With DFT-HSE06, we obtain for Cd4Se2STe (Pm) a volume of the conventional unit cell of 236.5 Å³, a number of formula units Z of 1 and a volume per atom of 29.56 Å³.
Calculations on ordered Ag2Sn0.5Ge0.5 (P1) with HSEsol yield a unit cell volume of 108.6 Å³, a number of atoms in the cell of 6 and a volume per atom of 18.09 Å³.
Calculations on Mg2Cd2HgSSe4 (Pm) with PET-OMAD-S (machine-learned potential) yield a unit-cell volume of 534.4 Å³ and a number of formula units Z of 2.
Calculations on Sb2Fe2Al2O9 (Pbam) with PBE+U yield a volume of the conventional unit cell of 395.4 Å³, a number of atoms in the cell of 30 and a volume per atom of 13.18 Å³.
Calculations on Tl2WO6 (P321) with r²SCAN+U yield a unit cell volume (27 atoms) of 359.1 Å³.
With r²SCAN+rVV10, we obtain for PbZn11P4I12 (Pm) a cell volume V of 854.0 Å³ and a number of atoms in the cell of 28.
Calculations on TaTiNb4Si4 (P4/m) with SCAN+rVV10 yield a cell volume (10 atoms) of 154.8 Å³.
With DFT-PBEsol, we obtain for YTa2NbO6 (Cmcm) a cell volume V (Z = 4) of 500.8 Å³ and a volume per atom of 12.52 Å³.
With DFT-r2SCAN, we obtain for In3AlAs3Sb (Pmm2) a cell volume of 227.4 Å³ and a number of atoms in the cell of 8.
With DFT-HSE06, we obtain for HfAuCuZn (F-43m) a cell volume V of 260.3 Å³ and a number of atoms in the cell of 16.
With DFT (LDA), we obtain for Sb3AlN2As2 (P3m1) a unit cell volume of 174.2 Å³ and a number of atoms in the cell of 8.
With rev-vdW-DF2, we obtain for aluminium monoselenide (Fm-3m) a volume of the conventional unit cell (8 atoms) of 162.9 Å³.